Computed values

TiGaCl6 [R-3]; DFT-r2SCAN; unit cell volume (hexagonal axes) 528.3 Å³; number of atoms in the cell 24
tantalum titanium vanadium carbide Ta3TiV2C6 [P4mm]; r2SCAN+SOC; unit cell volume 123.8 Å³; number of formula units Z 1; volume per atom 10.31 Å³
BaCaGe2O6 [P4/mmm]; MACE-MPA-0 (machine-learned potential); unit cell volume 117.3 Å³; number of atoms in the cell 10; volume per atom 11.73 Å³
Na5O2Cl [Cmmm]; r2SCAN+rVV10; unit cell volume (16 atoms) 283.5 Å³
SrV3O7 [Pmmn]; r2SCAN+U; unit cell volume (22 atoms) 298.5 Å³
1T-NbSe2 [P-3m1]; rVV10; unit cell volume (3 atoms) 67.91 Å³
aluminum phosphide AlP [P-6m2]; MACE-MPA-0 (machine-learned potential); unit cell volume (2 atoms) 32.82 Å³
potassium lithium gallium arsenide K2LiGaAs2 [Ibam]; DFT-PBE; unit cell volume 619.2 Å³; number of formula units Z 4
SnSi3O8 [Imm2]; rigid-ion Morse (force field); unit cell volume 444.4 Å³; number of formula units Z 4
Sr2Mg2Zn3AgSi4 [Cm]; DFT-PBEsol; unit cell volume (24 atoms) 472.7 Å³
K2NaAgO2 [P-4m2]; MACE-MPA-0 (machine-learned potential); unit cell volume 107.6 Å³; number of atoms in the cell 6
intermetallic Ti3TaMn4 [C2/m]; DFT-PBEsol; unit cell volume (Z = 4) 416.5 Å³; volume per atom 13.01 Å³
K3BiAs6Se12 [P-3]; r2SCAN+rVV10; unit cell volume 627.7 Å³; number of formula units Z 1
Hf2ZrTiS4Se4 [C2/m]; rVV10; unit cell volume 567.2 Å³; number of atoms in the cell 24; volume per atom 23.63 Å³
antifluorite Mg2Ge [Fm-3m]; PET-OMAD-S (machine-learned potential); unit cell volume 257.1 Å³; number of atoms in the cell 12
intermetallic ScAg2Au [I-4m2]; DFT-r2SCAN; unit cell volume 144.1 Å³; number of atoms in the cell 8